DFT results

Within DFT-r2SCAN, MgIn4 [P4/mmm] is found to have an avg. Bader charge (Mg) of 1.44 e and an avg. Bader charge (In) of -0.36 e. Within r2SCAN+U, Cs3Ag2PuCl9 [P-3m1] is found to have a D(EF) of 0.38 per eV per atom.